Within Boltzmann equation in r²SCAN, with Zr's mass set to 178.5, SrZrP2 (space group R-3m, No. 166) (temperature: 300, grain: 20, mass of: Zr, mass: 178.5) is found to have a r²SCAN BTE mode-averaged phonon linewidth normalized by frequency at room temperature with mass substitution on one element of 1.10 %, a coherence fraction κ_C/(κ_P + κ_C) at room temperature from r2SCAN BTE calculations with one element's mass modified of 1.00 %, a relative weight of four-phonon processes in the scattering of heat-conducting phonons at room temperature after changing the mass of one atomic species (r2SCAN Boltzmann transport) of 7.0 % and a Λ_50 at room temperature (phonon BTE, r2SCAN, mass of one element changed) of 22.7 nm.

Mg2VO3 (space group P-3m1, No. 164) (temperature: 300, mass of: V, mass: 24.3) was studied in Boltzmann equation in r²SCAN, with V's mass set to 24.3, where its r²SCAN BTE mode-averaged phonon linewidth normalized by frequency at room temperature with mass substitution on one element equals 0.48 %, its coherence fraction κ_C/(κ_P + κ_C) at room temperature from r2SCAN BTE calculations with one element's mass modified equals 0.82 %, its relative weight of four-phonon processes in the scattering of heat-conducting phonons at room temperature after changing the mass of one atomic species (r2SCAN Boltzmann transport) equals 9.5 % and its Λ_50 at room temperature (phonon BTE, r2SCAN, mass of one element changed) equals 29.8 nm.